Simulation summary

* ErGa<sub>2</sub>Al<sub>2</sub> in I4/mmm, no. 139: DFT (r2SCAN) (remark: 4f moments left out) magnetic moment per formula unit 0.00 μB
* Ag2HfO3 in P63: DFT (r2SCAN) magnetic moment 0.00 μB/formula unit